r²SCAN predicts that Y₂Sr₂Ge₂O (I4/mmm, no. 139) has an electrons per atom (filled shells, Y 4d) of 1.8, a band centre from the Fermi level (filled shells, Y 4d) of -3.02 eV, an electrons per atom (filled shells, Ge 4s) of 1.5, a band centre from the Fermi level (filled shells, Ge 4s) of -7.84 eV, an electrons per atom (filled shells, Ge 4p) of 3.8 and a band centre from the Fermi level (filled shells, Ge 4p) of -1.54 eV.